compound & symmetry & system & functional & remark & result \\
\hline
Hf1 Nb1 O12 P3 & No. 161 & - & r2SCAN shifted to the HSE06 gap & - & energy at which direct absorption first reaches 1 per micrometre 4.73 eV; calculated absorption onset relative to the band gap 0.04 eV; energy at which direct absorption first reaches 10 per micrometre 4.99 eV; α at 589 nm (direct transitions only) 0.00 per μm; ideal solar cell efficiency η (thickness L = 0.5 μm, direct absorption) 0.0 % \\
In2 Pd4 Sr1 & No. 140 & - & r²SCAN & - & E$_{form}$ -0.66 eV/atom \\
F-43m YPtSb(110) on R-3m NaErS2(10-14) & - & - & r2SCAN+rVV10 with HSE06 band edges & 4f levels left out & valence band offset ΔE$_v$ (positive if lower in the substrate) 2.67 eV; conduction band offset ΔE$_c$ (positive if lower in the substrate) 0.17 eV \\
Li1 Mn2 Pd3 & No. 10 & - & r²SCAN & - & largest local moment 4.12 μB; magnetization 0.00 T; abs((N_↑ − N_↓)/(N_↑ + N_↓)) at E$_F$ 0.00 %; ferromagnetic stabilization energy relative to the lowest competing magnetic order -84 meV per magnetic atom \\
PdNO2Cl6 & Cmmm & at 1.5 GPa & rVV10 & - & frequency of the lowest Γ-point optical mode (negative values denote imaginary frequencies) -72.70 cm^-1 \\
Ga2 Hf1 Mo1 & No. 62 & - & r²SCAN & - & calculated band gap 0.00 eV \\
(101)-oriented Ge1 P4 Sn1 Zn2 surface & No. 82 & terminated by a half layer of P, with Zn beneath and, on the other side, terminated by a half layer of P, with Zn, P and Ge beneath & r²SCAN & - & mean surface excess energy per unit area 0.89 J/m²; energy separation of unfilled surface states below the conduction-band bottom 0.39 eV; average isotropic surface stress (positive = tensile) 1.6 N/m \\
K3 Na1 O6 Se2 & No. 164 & - & r²SCAN & - & E above hull 1 meV per atom; E$_{coh}$ per atom 3.74 eV/atom; theoretical density 3.12 g/cm³ \\
Sc2CH2 & P-3m1 & on the lattice of Sc2CF2 & HSE06+D3(BJ) & - & frequency of the lowest Γ-point optical mode (negative values denote imaginary frequencies) 204.5 cm^-1 \\
Co1 Rh2 Se6 & No. 12 & - & r²SCAN & - & logarithmic volume derivative of the magnetic moment 4.17; bulk modulus of elasticity 93.9 GPa \\
Ca1 Cs2 F6 Mn1 & No. 225 & - & r2SCAN+U shifted to the HSE06 gap & - & energy at which direct absorption first reaches 10 per micrometre 9.22 eV; α at 589 nm (direct transitions only) 0.00 per μm; ideal solar cell efficiency η (thickness L = 0.5 μm, direct absorption) 0.0 % \\
Hg7 S2 Se3 Te2 & No. 160 & keeping the Cd$_7$S$_2$Se$_3$Te$_2$ lattice & r²SCAN & - & mean nearest-neighbour distance 2.635 Å; avg. NN distance at the Hg site (4 neighbors) 2.681 Å \\
KAu2SbS4 & I222 & 121Sb Mössbauer spectrum & r2SCAN+rVV10 & - & δ$_{IS}$ (Sb, rel. to InSb) 1.29 mm/s; Sb quadrupole interaction eQV_zz -0.48 mm/s; Sb-site V$_{zz}$ 1.10 ×10²¹ V/m²; EFG asymmetry (Sb) 0.85 \\
Ba3 Hf1 O9 Sn2 & No. 164 & hole-type charge carriers & r2SCAN + spin-orbit coupling & - & Seebeck coefficient α for a doping density of 1e+18/cm³ at 600 K 802 uV/K; Seebeck coefficient α for a doping density of 1e+19/cm³ at 600 K 604 uV/K; Seebeck coefficient α for a doping density of 1e+20/cm³ at 600 K 405 uV/K; Seebeck coefficient α for a doping density of 1e+21/cm³ at 600 K 208 uV/K \\
F1 Np2 O4 & No. 12 & - & r2SCAN+U & - & calculated band gap 0.00 eV \\
Hf1 Se1 Te1 & No. 24 & - & HSE & - & threshold energy for strong absorption (10 per micrometer) 2.609 eV; reflectance (589 nm) 21.62 %; refractive index at 589 nm 2.738; extinction coefficient k at 589 nm 0.001; refractive index at 193 nm 1.922; extinction coefficient k at 193 nm 1.379 \\
Ag1 Br8 Cu1 Ga2 & No. 5 & - & PBEsol+D3(BJ) & - & atomic volume 27.6 Å³/atom \\
ScIn5N6 & P3m1 & - & r²SCAN & doubtful & lattice thermal conductivity κ$_L$ along c at 300 K 37.43 W/m-K \\
Ca3 N6 Si2 Sr2 & No. 12 & - & r2SCAN+U ΔSCF, scaled to measurement & in a strongly distorted host & predicted lowest Ce³⁺ 4f → 5d excitation energy 1.87 eV \\
O8 Pb1 Rb2 Se2 & No. 166 & - & r2SCAN shifted to the HSE06 gap + spin-orbit coupling & - & RI (long-wavelength limit) 1.80; electronic part of the relative permittivity (ε$_{el}$) 3.24; refractive index at 589 nm 1.83; optical birefringence (λ → ∞) 0.009; optical anisotropy Δn (589 nm) 0.007; constringence 36 \\
S2 Sb2 Te1 & No. 160 & - & HSE & - & calculated min. direct gap 1.05 eV; calculated E$_g$^SOC 0.71 eV; calculated E$_g$^dir (with SOC) 0.73 eV \\
GeSe/HfNBr vdW heterojunction & - & - & r2SCAN+rVV10 with HSE06 band edges & - & conduction band offset ΔE$_c$ (positive if lower in the bottom layer) 0.884 eV \\
Cu1 Ga1 Se1 Te1 & No. 9 & vacancy on the Se sublattice & DD-RSH-CAM & - & (+2/0) charge transition level above the VBM 0.11 eV; (+2/0) charge transition level below the CBM 1.65 eV; (0/-1) charge transition level above the VBM 0.93 eV; (0/-1) charge transition level below the CBM 0.82 eV; (-1/-2) charge transition level above the VBM 1.19 eV; (-1/-2) charge transition level below the CBM 0.57 eV \\
Au5 Ge1 In1 & No. 123 & neutral vacancy on the In sublattice, vs. pure elements, 28 atoms/cell & PET-OMat-S (machine-learned potential) & - & defect formation enthalpy ΔH$_f$ 0.84 eV \\